Task: estimate the r2SCAN+D4 result for HfMo6S14I4Br2Cl6 [C2/m].
Answer: volume of the unit cell (Z = 2) 1839 Å³

Task: estimate the HSE06 result for Cs2ZnCl5 [No. 123].
Answer: cell volume (8 atoms) 265.1 Å³

Q: What does r²SCAN give for NaTi8O13 [No. 148]?
A: The unit cell volume (hexagonal axes) is 720.1 Å³ and the number of formula units Z is 3.

Task: estimate the r²SCAN result for Pt2CuGa [P4/mmm].
Answer: unit cell volume 55.84 Å³, number of atoms in the cell 4 and volume per atom 13.96 Å³

Q: What does r²SCAN give for Cd3SbCl3 [No. 6]?
A: The unit-cell volume is 233.4 Å³ and the number of atoms in the cell is 7.

Task: estimate the r²SCAN result for Sr2Ni3Sb2O12 [No. 12].
Answer: unit cell volume (Z = 2) 508.8 Å³

Q: What does PET-OMAD-S (machine-learned potential) give for AlB3Sb2As2 [No. 8]?
A: The conventional cell volume is 285.6 Å³, the number of atoms in the cell is 16 and the volume per atom is 17.85 Å³.

Task: estimate the LDA result for NbMo [No. 221].
Answer: unit cell volume (Z = 1) 31.79 Å³

Task: estimate the r²SCAN result for MgAl [Fd-3m].
Answer: unit-cell volume (16 atoms) 299.9 Å³ and volume per atom 18.75 Å³

Task: estimate the PBEsol result for Zn2InPO2 [I4/mmm].
Answer: unit cell volume (Z = 2) 175.9 Å³

Task: estimate the rSCAN result for Zr3Pd [Pm-3n].
Answer: volume of the conventional unit cell 163.0 Å³ and number of formula units Z 2

Task: estimate the PBEsol result for BaAl4 [I4/mmm].
Answer: conventional cell volume (Z = 2) 229.2 Å³ and volume per atom 22.92 Å³